At the DFT-PBEsol level, Fr2LuInI6 [Fm-3m] shows a C44 of 1.25 GPa and a Voigt-Reuss-Hill Poisson ratio ν_VRH of 0.361.
According to SevenNet-l3i5 (machine-learned potential), GaPbSiY [P4/mmm] has a C44 of 11.59 GPa, a Voigt-Reuss-Hill Poisson ratio ν_VRH of 0.397, a longitudinal sound speed in the polycrystalline material of 3.283 km s⁻¹, a polycrystalline transverse sound velocity of 1.356 km s⁻¹ and a Debye temperature (elastic) of 160.0 K.